Crystal, Space group, System, Functional, Result
orthorhombic AlCuSeTe, I212121, at a temperature of 600 K, DFT (r2SCAN), cubic forces at classical thermal displacements percent of harmonic 29; four phonon percent of heat carrying phonons scattering 22; tunnelling percent of conductivity 6
hexagonal CoEuOS, P63mc, at a temperature of 300 K, DFT (r2SCAN), cubic forces at classical thermal displacements percent of harmonic 22; four phonon percent of heat carrying phonons scattering 10; tunnelling percent of conductivity 0.00
monoclinic CaS6Sr5, C2/m, at a temperature of 600 K, r²SCAN+rVV10, cubic forces at classical thermal displacements percent of harmonic 24; four phonon percent of heat carrying phonons scattering 11
rhombohedral magnesium gallium sulfide, R-3m, at a temperature of 300 K, r²SCAN+rVV10, cubic forces at classical thermal displacements percent of harmonic 17; four phonon percent of heat carrying phonons scattering 8; tunnelling percent of conductivity 1
orthorhombic Ba3S2Se, Immm, at a temperature of 600 K, r²SCAN+rVV10, cubic forces at classical thermal displacements percent of harmonic 27; four phonon percent of heat carrying phonons scattering 14; tunnelling percent of conductivity 6
cubic Ba6O8Zr, Fm-3m, at a temperature of 300 K, DFT (r2SCAN), cubic forces at classical thermal displacements percent of harmonic 18; four phonon percent of heat carrying phonons scattering 12; tunnelling percent of conductivity 21
trigonal MnO6RhSr, P312, at a temperature of 300 K, DFT (r2SCAN), cubic forces at classical thermal displacements percent of harmonic 16; four phonon percent of heat carrying phonons scattering 6; tunnelling percent of conductivity 3
trigonal Cl6IrKMg, P-31c, at a temperature of 300 K, r²SCAN+rVV10, cubic forces at classical thermal displacements percent of harmonic 19; four phonon percent of heat carrying phonons scattering 12; tunnelling percent of conductivity 15
monoclinic Cu6Sn5, C2/c, at a temperature of 300 K, DFT (r2SCAN), cubic forces at classical thermal displacements percent of harmonic 24; four phonon percent of heat carrying phonons scattering 9; tunnelling percent of conductivity 22
LiScPdGe, F-43m, at 300 K, DFT (r2SCAN), cubic forces at classical thermal displacements percent of harmonic 16; four phonon percent of heat carrying phonons scattering 7; tunnelling percent of conductivity 3
scheelite-type calcium selenate, -, at a temperature of 600 K, DFT (r2SCAN), cubic forces at classical thermal displacements percent of harmonic 21; four phonon percent of heat carrying phonons scattering 11; tunnelling percent of conductivity 20
SnMoO2, P2/c, at 600 K, r²SCAN+U+rVV10, cubic forces at classical thermal displacements percent of harmonic 25; four phonon percent of heat carrying phonons scattering 26; tunnelling percent of conductivity 8